Simulation summary

tantalum tungsten oxide Ta2WO3 (P4/mmm, no. 123) by r2SCAN meta-GGA -> unit cell volume 73.08 Å³, number of atoms in the cell 6
hafnium silver gallium nitride Hf4AgGaN2 (P-6m2, no. 187) by GGA-PBEsol -> unit cell volume (Z = 1) 123.4 Å³
hafnium titanium vanadium oxide Hf2TiVO8 (Immm, no. 71) by GGA-PBEsol -> unit cell volume (24 atoms) 268.6 Å³, volume per atom 11.19 Å³
hexagonal BN by vdW-DF-C09 -> unit cell volume (Z = 2) 34.29 Å³, volume per atom 8.573 Å³